First-principles data

VASP (PBEsol) run on 4H-SiC, doped with 10^16.1 cm⁻³ Be, grown at 1600 °C with anion share 1 finished: acceptor ionization energy = 0.293 eV, log10 dopant solubility [cm^-3] = 17.42, supersaturation in energy terms = -0.302 eV
HSE06 with PBEsol spin-orbit shift run on WSe2 containing 10^20.3 Nb atoms/cm³, grown at 950 °C and anion richness 0.7 (0 = anion-poor, 1 = anion-rich) finished: acceptor ionization energy = 0.139 eV
HSE (33% exact exchange) run on SnSe containing 10^20.03 Na atoms/cm³, grown at 700 °C and anion richness 1 (0 = anion-poor, 1 = anion-rich) finished: acceptor ionization energy = 0.00300 eV